Computed values

When amorphous Zr0.41Ca0.27Hf0.23Cu0.09 is calculated with DFT (r2SCAN) (remark: a learned potential made the glass; the alloy has partly unmixed; this method failed its lab check), the thermal conductivity k at 300 K is 3.98 W/m-K, the electron thermal conductivity at 300 K is 3.60 W/m-K and the lattice thermal conductivity at 300 K is 0.38 W/m-K.
We ran DFT (r2SCAN) on amorphous Zr0.74Ir0.26 (remark: a learned potential made the glass; this method failed its lab check) and found that its thermal conductivity k at 300 K is 5.07 W/m-K, its electron thermal conductivity at 300 K is 4.55 W/m-K and its lattice thermal conductivity at 300 K is 0.51 W/m-K.
When amorphous Cu0.64Y0.23Ti0.13 is calculated with DFT (r2SCAN) (remark: a learned potential made the glass; this method failed its lab check), the thermal conductivity k at 300 K is 5.15 W/m-K, the electron thermal conductivity at 300 K is 4.59 W/m-K and the lattice thermal conductivity at 300 K is 0.56 W/m-K.